We ran r²SCAN on the Zr₈N₅(100) surface (P4̄m2) (outermost layer Zr₄N₃, subsurface Zr₄N₂ and, on the other side, outermost layer Zr₄N₂, subsurface Zr₄N₃) and found that its surface energy γ̄ (mean of top and bottom surfaces) is 1.66 J m⁻² and its mean surface stress (fxx + fyy)/2 (tension positive) is 3.7 N/m.

We ran r²SCAN on the (0001) surface of Al7C3N3 (P63mc) (ending in Al over C) and found that its surface energy γ̄ (mean of top and bottom surfaces) is 1.16 J m⁻² and its mean surface stress (fxx + fyy)/2 (tension positive) is 2.7 N/m.